{"compound": "monoclinic Fr2 Hg2 Li2 Se1 Te3", "space_group": "C2", "method": "r²SCAN", "volume of the unit cell [Å³]": 678.1, "number of formula units Z": 2, "volume per atom [Å³]": 33.90}
{"compound": "orthorhombic K1 Lu1 O4 Rb1 Y1", "space_group": "Pmma", "method": "r²SCAN", "volume of the unit cell [Å³]": 258.1, "number of formula units Z": 2}
{"compound": "tetragonal La2 O6 W1", "space_group": "I-42m", "method": "PBE", "volume of the unit cell [Å³]": 304.4, "number of atoms in the cell": 18, "volume per atom [Å³]": 16.91}
{"compound": "monoclinic Au2 Rh1 Zn6", "space_group": "C2/m", "method": "r²SCAN", "volume of the unit cell (18 atoms) [Å³]": 261.2}
{"compound": "rhombohedral Au1 F6 Li1", "space_group": "R-3", "method": "SevenNet-0 (machine-learned potential)", "volume of the unit cell (hexagonal axes) [Å³]": 320.6, "number of formula units Z": 3, "volume per atom [Å³]": 13.36}
{"compound": "hexagonal Al1 La2", "space_group": "P-62m", "method": "r²SCAN", "volume of the unit cell (Z = 3) [Å³]": 290.2}
{"compound": "rock-salt GeSe", "method": "PBEsol", "volume of the unit cell (Z = 4) [Å³]": 171.6}
{"compound": "cubic Lu1 Na1 O8 Pd6", "space_group": "Pm-3", "method": "r²SCAN", "volume of the unit cell (Z = 1) [Å³]": 189.4}
{"compound": "rhombohedral Ga2 In2 N3 Sb1", "space_group": "R3m", "method": "LDA", "volume of the unit cell (hexagonal axes, 24 atoms) [Å³]": 403.4}
{"compound": "Ga2TeS", "space_group": "Fmmm", "method": "SevenNet-0 (machine-learned potential)", "volume of the unit cell [Å³]": 852.8, "number of atoms in the cell": 32}
{"compound": "La2B5", "space_group": "C2/c", "method": "r²SCAN", "volume of the unit cell [Å³]": 805.3, "number of atoms in the cell": 56}
{"compound": "MgCdCu2", "space_group": "Fm-3m", "method": "PBEsol", "volume of the unit cell [Å³]": 240.7, "number of atoms in the cell": 16}
{"compound": "monoclinic Ag4 As3 Zr1", "space_group": "P21/c", "method": "r2SCAN+rVV10", "volume of the unit cell [Å³]": 1171, "number of formula units Z": 8}
{"compound": "rock-salt NbC", "space_group": "Fm-3m", "method": "r2SCAN+rVV10", "volume of the unit cell (8 atoms) [Å³]": 91.23}
{"compound": "HfAuAl", "space_group": "P-6m2", "method": "MS1", "volume of the unit cell [Å³]": 53.06, "number of atoms in the cell": 3, "volume per atom [Å³]": 17.69}
{"compound": "tetragonal C1 Hf1 N1 Ti1", "space_group": "P4/mmm", "method": "MS2", "volume of the unit cell (Z = 1) [Å³]": 43.82}
{"compound": "Hg3Te2F2", "space_group": "I213", "method": "r2SCAN+rVV10", "volume of the unit cell [Å³]": 707.3, "number of atoms in the cell": 28, "volume per atom [Å³]": 25.26}
{"compound": "KNiBr3", "space_group": "Pnma", "method": "r2SCAN+U+rVV10", "volume of the unit cell [Å³]": 519.2, "number of atoms in the cell": 20}
{"compound": "rhombohedral Ba1 O6 S1 Se1", "space_group": "R3", "method": "rVV10", "volume of the unit cell (hexagonal axes, 27 atoms) [Å³]": 594.4}
{"compound": "monoclinic H2 K2 O5 Te1", "space_group": "C2/m", "method": "r²SCAN", "volume of the unit cell (40 atoms) [Å³]": 573.6}
{"compound": "monoclinic S1 Se1 Sn3 Te1", "space_group": "C2/c", "method": "PBEsol", "volume of the unit cell (24 atoms) [Å³]": 649.0, "volume per atom [Å³]": 27.04}
{"compound": "tetragonal Ga1 Ge1 Na1 O4", "space_group": "I-4", "method": "MACE-MPA-0 (machine-learned potential)", "volume of the unit cell [Å³]": 211.4, "number of atoms in the cell": 14}
{"compound": "orthorhombic In2 Mg3 Pb3", "space_group": "Immm", "method": "r²SCAN", "volume of the unit cell [Å³]": 411.9, "number of formula units Z": 2, "volume per atom [Å³]": 25.75}
{"compound": "cubic Ag2O", "method": "MS2", "volume of the unit cell (Z = 2) [Å³]": 105.4}
{"compound": "SrAgAsO4", "space_group": "Cmcm", "method": "r²SCAN", "volume of the unit cell (Z = 4) [Å³]": 425.3}
{"compound": "monoclinic Cd1 Mg2 Se4 Zn1", "space_group": "C2/m", "method": "PBEsol", "volume of the unit cell (16 atoms) [Å³]": 326.1}
{"compound": "trigonal S5 Se1 Ti3", "space_group": "P3m1", "method": "r2SCAN+D3(BJ)", "volume of the unit cell [Å³]": 175.7, "number of formula units Z": 1}
{"compound": "CdS", "space_group": "P3221", "method": "rev-vdW-DF2", "volume of the unit cell (6 atoms) [Å³]": 130.3}
{"compound": "D03 Fe3Si", "method": "r²SCAN", "remark": "doubtful", "volume of the unit cell (16 atoms) [Å³]": 180.4}
{"compound": "tetragonal Ag1 Br1 O1 Pb1", "space_group": "P4/nmm", "method": "rVV10", "volume of the unit cell (8 atoms) [Å³]": 214.6}
{"compound": "orthorhombic In12 Mg2 P1 Sn10 Te23", "space_group": "Imm2", "method": "r²SCAN", "volume of the unit cell [Å³]": 2924, "number of formula units Z": 2, "volume per atom [Å³]": 30.46}
{"compound": "cubic Cu1 Ru7", "space_group": "Fm-3m", "method": "OFR2", "volume of the unit cell (32 atoms) [Å³]": 425.2}